[r2SCAN] potassium calcium plutonium oxide K4CaPu3O8 in R-3m, rhombohedral: DOS(E_F) (with SOC) = 0.49 per eV per atom
[r2SCAN with HSE06's shift] amorphous In56W17Al15Si12 oxide (remark: a learned potential made the glass): computed E_Tauc = 3.759 eV, optical constant n at 633 nm = 1.909
[PBEsol] Mn4FeNi5 in C2/m: net spin moment = 2.1 Bohr magnetons per atom
[r2SCAN+rVV10] manganese titanium sulfide MnTiS4 in P2/m, monoclinic: C46 = -0.8 GPa
[HSE06] sodium nickel zirconium sulfide Na2Ni2ZrS4 in P-1, triclinic: maximum absolute local magnetic moment on Ni (atomic-sphere integration) = 0.92 Bohr magnetons
[r2SCAN] intermetallic YZnAl in P63/mmc, hexagonal: EFG tensor eigenvalue V_zz for Al = 2.24 ×10²¹ V/m², η_Q(Al) = 0.00, magnitude of e²qQ/h at the Al site = 7.94 MHz, highest nuclear quadrupole resonance frequency of aluminum = 2.38 MHz
[r2SCAN+rVV10] film of I-42d ZnGeAs2(110) on Fm-3m SrF2(110): W_sep = 0.62 J/m², shortest nearest-neighbor distance across the interface = 1.95 Å, interface dipole potential step ΔV = 2.28 eV
[HSE06] Cl1 F8 P1 in P-1, triclinic: computed minimum vertical gap between the valence and conduction bands = 5.51 eV
[HSE06] YInS3 in P21/m: ε_∞ = 5.04, refractive index = 2.24, n_max − n_min = 0.039, sub-bandgap reflectance = 0.147, optical polarizability = 18.7 Å³ per formula unit
[r2SCAN+rVV10] sodium indium phosphide NaInP2 in P-421m, tetragonal: density ρ = 3.19 g cm⁻³, decomposition energy ΔE_d (compound minus competing phases) = 48 meV per atom, crystal binding energy relative to isolated atoms = 3.10 eV atom⁻¹
[r2SCAN+U] BiCrTeO6 in P-31c, at 600 K: phonon frequency below which 50% of the heat is carried = 68 cm-1, phonon frequency below which 90% of the heat is carried = 339 cm-1
[r2SCAN] strontium titanium nitride Sr5Ti2N6 in P-1, triclinic: per-atom electron population of the occupied Ti(3d) states = 2.5, centre of gravity of the occupied Ti 3d states with respect to the top of the valence band = -1.91 eV, per-atom electron population of the occupied N(2p) states = 4.5, centre of gravity of the occupied N 2p states with respect to the top of the valence band = -1.42 eV
[r2SCAN] TaNb6Mo5 in Cmmm: plasma frequency ω_p = 6.60 eV, r.m.s. Fermi speed = 6.64 ×10⁵ m/s, ρ·λ = 8.11 ×10⁻¹⁶ Ω m², min. plasma freq. = 6.01 eV, maximum plasma frequency = 7.41 eV, ρλ along the most favorable axis = 6.62 ×10⁻¹⁶ Ω m²
[LDA] O1-nickel dioxide, -0.8% axial strain in the [1-100] direction (remark: doubtful: it relaxed to a cell whose proportions differ from the given one's by over 8%): computed band gap E_g = 0.7 eV
[r2SCAN+rVV10] α-Bi2O2(SeO3) in Aem2: formation enthalpy = -1.3 eV atom⁻¹; vs experiment: formation enthalpy -1.2431 eV/atom (298.15 K, solution reaction calorimetry)
[PBEsol] Ti3NbPt2 in P4/mmm: mean density of states in a window of roughly ±0.4 eV centred on E_F = 1.148 states/eV per atom, Γ-point frequency of the computational cell's topmost phonon branch = 286.6 cm-1
[r2SCAN] B1 Cu2 Ga1 Se4(101) in I-4, tetragonal, Cu-terminated, with Se beneath and, on the other side, Se-terminated, with B, Se and Ga beneath: mean surface energy γ = 0.39 J/m², azimuthally averaged mean surface stress (tensile > 0) = 0.2 N/m
[r2SCAN+rVV10] Sn2ZnS3 in I4/mmm (remark: without LO-TO splitting): highest-frequency Γ mode without LO–TO splitting = 332 cm-1
[r2SCAN+rVV10] gallium bismuth antimonide Ga2BiSb in I-42d, tetragonal (remark: 55% if the elements aren't told apart): largest {hkl} Wulff area fraction = 41 %
[r2SCAN] intermetallic CaPd2Au in R-3m, rhombohedral: real part of the relative permittivity at 633 nm = -7.4, absorptive part ε_2 of the complex permittivity for 633 nm light = 21
[HSE06] intermetallic Hf4Ru3Zn in P4/mmm, tetragonal, P = 4 GPa: computed band gap E_g = 0.0 eV
[r2SCAN] lithium niobium oxide LiNb2O5 in Cmcm, orthorhombic: C11 = 296 GPa, C12 = 123 GPa, C13 = 85.3 GPa, C22 = 188 GPa, C23 = 68.6 GPa, C33 = 203 GPa
[PBEsol with spin–orbit coupling] intermetallic TiW3 in P4/mmm, tetragonal: Δ_SC = 0.062 meV, London length λ_L = 34 nm, coherence length ξ = 1400 nm, electronic heat capacity coefficient renormalised by electron-phonon coupling = 12 mJ/(K² mol of formula units), total DOS at the Fermi level (both spins) = 0.87 per eV per atom, Drude plasma energy = 6.8 eV
[r2SCAN] amorphous SiBOxNy (Si:B = 94:6, O:N = 55:45) (remark: a learned potential made the glass): static dielectric constant = 5.49